First-principles data

We ran GGA-PBEsol on K2LiVO4 [P21/c] and found that its volume of the unit cell (Z = 4) is 508.8 Å³ and its volume per atom is 15.90 Å³.

We ran PBEsol+D3(BJ) on Na5Li3O4 [P-43m, No. 215] and found that its volume of the unit cell is 139.4 Å³ and its number of formula units Z is 1.

We ran rVV10 on Ti3S4Se2 [P-3m1, No. 164] and found that its volume of the unit cell (9 atoms) is 185.4 Å³.

When cubic TaC is calculated with PET-OMAD-S (machine-learned potential), the volume of the unit cell is 87.53 Å³, the number of formula units Z is 4 and the volume per atom is 10.94 Å³.

We ran rev-vdW-DF2 on TaWS4 [P-6m2, No. 187] and found that its volume of the unit cell (6 atoms) is 111.9 Å³.

When MgGeO3 [P21/m, No. 11] is calculated with HSE06+D3, the volume of the unit cell is 121.3 Å³ and the number of atoms in the cell is 10.

When RbPaTe2Cl [P21/m, No. 11] is calculated with r²SCAN+rVV10, the volume of the unit cell is 387.4 Å³ and the number of atoms in the cell is 10.

We ran r²SCAN+rVV10 on orthorhombic antiperovskite Ba3SiO and found that its volume of the unit cell (20 atoms) is 607.6 Å³ and its volume per atom is 30.38 Å³.

When ZrSi3O8 [P3, No. 143] is calculated with GGA-PBEsol, the volume of the unit cell is 223.2 Å³ and the number of atoms in the cell is 12.

When MgPb2Zn2Se5 [I-4m2, No. 119] is calculated with HISS, the volume of the unit cell (Z = 2) is 581.5 Å³ and the volume per atom is 29.08 Å³.

When NbFeSb [F-43m, No. 216] is calculated with RPBE, the volume of the unit cell (12 atoms) is 215.4 Å³.

We ran revPBE+D3(BJ) on AuAl [R-3m, No. 166] and found that its volume of the unit cell (hexagonal axes, 6 atoms) is 95.58 Å³.